{"formula": "AgCu2AsTe3S", "sg": "Cm", "xc": "DFT (PBEsol)", "unit cell volume [Å³]": 399.2, "number of atoms in the cell": 16}
{"formula": "Ru3CoAl6", "sg": "#156", "xc": "AM05", "volume of the unit cell (10 atoms) [Å³]": 147.7}
{"formula": "Gd3AsS2", "sg": "P-3m1", "xc": "DFT (r2SCAN)", "unit cell volume [Å³]": 138.3, "number of atoms in the cell": 6}
{"formula": "Nb2CN", "sg": "#25", "xc": "SevenNet-l3i5 (machine-learned potential)", "unit cell volume [Å³]": 135.5, "number of atoms in the cell": 12}
{"formula": "Zr8Pd9Sn7", "sg": "#216", "xc": "DFT (r2SCAN)", "cell volume V [Å³]": 2044, "number of atoms in the cell": 96}
{"formula": "CaZn3S3Se", "sg": "#156", "xc": "DFT (PBEsol)", "unit cell volume (Z = 1) [Å³]": 179.5}
{"formula": "GaAlSb2", "sg": "#46", "xc": "PET-OMAD-S (machine-learned potential)", "unit cell volume [Å³]": 922.6, "number of formula units Z": 8, "volume per atom [Å³]": 28.83}
{"formula": "Cr2VAs2I2", "sg": "#12", "xc": "DFT (PBEsol)", "cell volume [Å³]": 313.4, "number of atoms in the cell": 14, "volume per atom [Å³]": 22.39}
{"formula": "Cd2(OH)4·3H2O", "sg": "#5", "xc": "r2SCAN+D3", "volume of the conventional unit cell [Å³]": 326.0, "number of atoms in the cell": 38}
{"formula": "H2HgNCl", "sg": "#51", "xc": "MACE-MPA-0+D3(BJ) (machine-learned potential)", "cell volume V (10 atoms) [Å³]": 156.6}
{"formula": "Cs2Ba3(P2O7)2", "sg": "P212121", "xc": "vdW-DF2", "unit-cell volume (Z = 4) [Å³]": 1724}
{"formula": "TaNbO5", "sg": "I4mm", "xc": "DFT (PBEsol)", "volume of the conventional unit cell (14 atoms) [Å³]": 263.4, "volume per atom [Å³]": 18.81}
{"formula": "B2 CoFe", "sg": "#221", "xc": "DFT (LDA)", "cell volume V [Å³]": 21.23, "number of atoms in the cell": 2}
{"formula": "SnW2S8", "sg": "#164", "xc": "rev-vdW-DF2", "conventional cell volume [Å³]": 289.9, "number of formula units Z": 1}
{"formula": "BaSrRuSnO6", "sg": "I-4", "xc": "SevenNet-0 (machine-learned potential)", "volume of the unit cell (20 atoms) [Å³]": 275.7}
{"formula": "SnH2", "sg": "I4/mmm", "xc": "SevenNet-l3i5 (machine-learned potential)", "remark": "doubtful", "unit cell volume (6 atoms) [Å³]": 78.73, "volume per atom [Å³]": 13.12}
{"formula": "cubic perovskite rubidium lead bromide", "xc": "DFT (r2SCAN)", "unit cell volume [Å³]": 207.4, "number of atoms in the cell": 5}
{"formula": "UCo2Be2", "sg": "#139", "xc": "DFT (PBE)", "unit cell volume (10 atoms) [Å³]": 123.9, "volume per atom [Å³]": 12.39}
{"formula": "BaSn2Sb2", "sg": "#164", "xc": "DFT (LDA)", "volume of the conventional unit cell [Å³]": 167.2, "number of atoms in the cell": 5}
{"formula": "Ge5Si11", "sg": "Pm", "xc": "DFT (r2SCAN)", "cell volume V [Å³]": 333.6, "number of atoms in the cell": 16}
{"formula": "BaSr4Ca8", "sg": "#12", "xc": "DFT (r2SCAN)", "unit cell volume (26 atoms) [Å³]": 1267, "volume per atom [Å³]": 48.74}
{"formula": "H2ZnSiO4", "sg": "#6", "xc": "MACE-MPA-0 (machine-learned potential)", "conventional cell volume [Å³]": 62.44, "number of atoms in the cell": 8}
{"formula": "ordered Hg0.5Cd0.5Se0.5Te0.5", "sg": "#25", "xc": "PBE+D3", "volume of the unit cell [Å³]": 127.7, "number of atoms in the cell": 4}
{"formula": "CuAgSi4P6", "sg": "#8", "xc": "r2SCAN+D4", "cell volume (Z = 2) [Å³]": 441.8}